| crystal | space group | case | theory | PBEsol energy relative to the mixture of competing phases [meV per atom] |
|---|---|---|---|---|
| Au2CoFe | P4/mmm | compare: mixture | PBEsol against the same mixture relaxed again | 219 |